First-principles data

crystal & symmetry & functional & result \\
\hline
Cs2Rb3PuO6 & C2/m & r2SCAN+U & μ_0M_s 0.044 T \\
Tl2FePuO8 & P-1 & r2SCAN & μ_0M_s 0.43 T \\
ZrTi2Fe9 & R-3m & r2SCAN & μ_0M_s 1.27 T; electron spin polarisation at ε_F -8 % \\
MnCoGe4 & I4/m & r2SCAN & μ_0M_s 0.12 T; electron spin polarisation at ε_F 34 % \\